Computed values

At the HSE06+SOC level, CdInSbSe (space group R3m) shows a Seebeck coefficient at zero doping and 300 K with 1/τ(E) ∝ DOS(E) of -314 uV/K, a Seebeck coefficient at zero doping and 600 K with 1/τ(E) ∝ DOS(E) of -176 uV/K and a Seebeck coefficient at zero doping and 900 K with 1/τ(E) ∝ DOS(E) of -132 uV/K. According to r2SCAN+SOC, MgSb2Te4 (space group R-3m, no. 166) (remark: The undoped crystal's own electrons and holes change the coefficient by 10 μV/K or more up to 10¹⁸ per cm³ at 600 K and up to 10¹⁹ at 900 K, and the second set's often at heavier doping and lower temperature too. Those values, of which some even have their sign reversed, hang on the gap, and on giving electrons and holes the same relaxation time. r2SCAN usually makes a gap too narrow. HSE06 gives these bands a gap of 0.48 eV) has a Seebeck coefficient at zero doping and 300 K with 1/τ(E) ∝ DOS(E) of -312 uV/K, a Seebeck coefficient at zero doping and 600 K with 1/τ(E) ∝ DOS(E) of -146 uV/K and a Seebeck coefficient at zero doping and 900 K with 1/τ(E) ∝ DOS(E) of -77 uV/K.